DFT results

When trigonal SnV2ZrSe8 (space group P-3m1) (ferromagnetic order) is calculated with rev-vdW-DF2, the net spin moment is 0.2 μB/atom.

We ran r2SCAN on orthorhombic ordered Na0.75Li0.25S (space group Amm2) (remark: doubtful) and found that its CBM effective mass is 0.73 m_e.

When the 193Ir Mössbauer spectrum of tetragonal PtIr2Rh5 (space group I4/mmm) is calculated with r2SCAN, the Ir isomer shift δ (vs. Ir metal) is 0.57 mm/s.

We ran PBEsol on the (11-20) hexagonal ordered Sc2In0.5Al0.5 surface (space group P-6m2) (film thickness 4.9 Å) and found that its γ_surf is 1.3 J m-2.

We ran r2SCAN on tetragonal SnIrNiLaP (space group P4/nmm) and found that its imaginary dielectric function ε2 (interband only) at 3 eV is 14 and its imaginary dielectric function ε2 (interband only) at 5 eV is 9.1.

We ran r2SCAN+rVV10 on Ta2Te (space group P4/nmm) and found that its phonon cut-off frequency ν_max is 188 cm-1, its average phonon frequency ⟨ω⟩ is 125 cm-1, its Debye temperature from the mean phonon frequency is 241 K, its largest phonon band gap is 0 cm-1, its zero-point energy correction is 23.3 meV atom⁻¹ and its cv at 298 K is 0.148 J g⁻¹ K⁻¹.

We ran r2SCAN on hexagonal Ag4PdSr (space group P-6m2) (-3% (10-10) biaxial strain, out-of-plane dimension fixed) and found that its electronic density of states near the Fermi level (within about 0.2 eV) is 0.271 states/eV per atom, its strain energy per atom is 25.36 meV atom⁻¹ and its average of the two in-plane principal stresses (tension taken as positive) is -7.046 GPa.

We ran r2SCAN on Ti3N2 (space group R-3c) and found that its lowest principal value of ρe-ph at room temperature from r2SCAN with any correction for spin-orbit interaction is 35.63 μΩ-cm.

When tetragonal PbY2 (space group P4/nmm) (cell parameters taken from Y2Sb) is calculated with PBEsol, the bulk modulus B0 is 72 GPa.

When CaMnP2O7 (space group P-1) is calculated with r2SCAN+U, the stiffness coefficient c44 is 43.0 GPa, the stiffness coefficient c55 is 41.0 GPa, the stiffness coefficient c66 is 52.7 GPa, the stiffness coefficient c14 is 2.6 GPa, the stiffness coefficient c15 is -7.0 GPa and the stiffness coefficient c16 is -10.8 GPa.

We ran r2SCAN on orthorhombic calcium thiosilicate (Ca2SiS4) (space group Pnma) and found that its calculated bandgap is 3.5 eV.

When tetragonal GaIr2CaSi (space group P4/nmm) is calculated with r2SCAN, the avg. Im ε_inter for λ from 800 to 2500 nm is 35.